Simulation summary

ordered RuGa₀.₅Al₀.₅ (Fm3̄m) by Meep, on r2SCAN+rVV10 => image contrast of the mask's dense lines 99.7 %, mask-induced best-focus difference between two pitches 15.0 nm
MgP₂ (P4₃2₁2), Se substituting for P (Se_P), 8b site (0.02, 0.02, 0.63) by r2SCAN with HSE06 band edges => (0/+) charge transition level above the VBM 1.45 eV, (0/+) charge transition level below the CBM 0.71 eV, (-/0) charge transition level above the VBM 1.51 eV, (-/0) charge transition level below the CBM 0.64 eV
PdGa₁₅Ge₄Sb₈Te₄ (Cm), (201̄) facet by r2SCAN+rVV10 => surface energy per unit area 0.8 J/m2
Ba₃Y₂O₅F₂ (I4/mmm) by DFT (r2SCAN) => formation enthalpy -3.6 eV atom⁻¹
Zr₂O(AsO₄)₂ (C2/m) by DFT (r2SCAN) => hole effective mass along the b axis 1.9 m_0, hole band mass in a direction inclined at 19° to [100] 8.3 m_0, hole effective mass at 19° from the c* axis 15 m_0
La₃ZnSi₃ (Imm2) by DFT (r2SCAN) => theoretical VBM–CBM gap 0.0 eV
chlorine dioxide (Pbca) by hybrid DFT (HSE06) => theoretical Eg^dir 1.46 eV, theoretical fundamental gap including spin–orbit effects 1.46 eV
Ag₂MgCoF₆ (P2₁/c) by hybrid DFT (HSE06) => theoretical VBM–CBM gap 3.2 eV
La₂Ni₃Al₅ (Cmc2₁) by DFT (r2SCAN) => Bader partial charge averaged over La sites 1.21 e, Bader partial charge averaged over Ni sites -2.16 e, Bader partial charge averaged over Al sites 0.81 e
α-germanium nitride, Ga substituting for Ge (Ga_Ge), Wyck. 6c, x/a = 0.09, y/b = 0.83, z/c = 0.3 by r2SCAN with HSE06 band edges (remark: further charges may be stable) => number of singly occupied orbitals in the 0 charge state 1, number of singly occupied orbitals in the -1 charge state 0.00
Nb₂OF₈ (P2/c) by r2SCAN+rVV10 => Bader partial charge averaged over Nb sites 3.07 e, Bader partial charge averaged over O sites -1.05 e, Bader partial charge averaged over F sites -0.64 e
amorphous C40H40Si20 at 2.053 g/cm³ by r2SCAN+rVV10 (remark: a learned potential made the glass) => elastic modulus 124 GPa, mean bond length 1.818 Å, formation energy relative to the pure elements 0.0417 eV atom⁻¹, pressure P 2.4 GPa